Computed values

hexagonal Ta5N6 [P63/mcm, hexagonal] / PET-OMAD-S (machine-learned potential) / unit cell volume (22 atoms) 239.1 Å³
trigonal ArCr2CF2 [P-3m1, trigonal] / r2SCAN+rVV10 / volume of the unit cell (Z = 1) 79.68 Å³
monoclinic Y2NiSi2 [C2/m, monoclinic] / GGA-PBEsol / volume of the conventional unit cell 367.8 Å³ / number of atoms in the cell 20 / volume per atom 18.39 Å³
AlIn3P2AsSb [Cm] / GGA-PBEsol / cell volume V 860.3 Å³ / number of formula units Z 4 / volume per atom 26.88 Å³